Calculated properties

AlMo2Ti (Fm-3m)
functional: r²SCAN
total spin moment per formula unit: 0.93 μB

Au3PtH (P3m1)
functional: r²SCAN
total magnetic moment: 0.00 μB per formula unit

GaFeCo2 (Fm-3m)
functional: r²SCAN
magnetic moment per formula unit: 5.16 μB

Mo2Th2C3 (C2/m)
functional: r²SCAN
magnetic moment: 0.00 μB/formula unit

Pb2Rh3Sr (P6/mmm)
functional: r²SCAN
magnetic moment: 0.00 μB per formula unit

rubidium carbodiimide (Rb2CN2) (C2/m)
functional: r²SCAN
net moment: 0.00 μB/formula unit

Sc4CuZn (P4/mmm)
functional: r²SCAN
total magnetic moment per formula unit: 2.25 μB

GdBrCl2 (P2_1/m)
functional: r2SCAN+rVV10
remark: the magnetic order is undecided
net magnetisation: 7.0 μB per formula unit

LiRbTe (P4/nmm)
functional: r²SCAN
total magnetic moment per formula unit: 0.00 μB

Ag2Cd (Cmcm)
functional: r²SCAN
magnetic moment: 0.00 μB per formula unit

In4GeTe5 (I4/m)
functional: r2SCAN+rVV10
magnetic moment per formula unit: 0.00 μB

Sn3SeS2 (Cmc2_1)
functional: r²SCAN
total spin moment: 0.00 μB per formula unit

Ga2NH2Cl4 (P1)
functional: r2SCAN+D4
magnetic moment: 0.00 μB/formula unit

NiTa2Te5 (Cmcm)
functional: r2SCAN+rVV10
total magnetic moment per formula unit: 0.00 μB

InAuO2 (P6_3/mmc)
functional: r²SCAN
total magnetic moment per formula unit: 0.00 μB

Ga8Si (Imma)
functional: r²SCAN
magnetic moment: 0.00 μB per formula unit